Computed values

Task: estimate the PET-OMat-S (machine-learned potential) result for PbSn2NiSr (Imm2, No. 44).
Answer: conventional cell volume 261.6 Å³ and number of formula units Z 2

Task: estimate the PET-MAD-S 1.6 (machine-learned potential) result for ordered Ga0.75Al0.25As0.25Sb0.5P0.25 (Pm, No. 6).
Answer: conventional cell volume 200.0 Å³ and number of atoms in the cell 8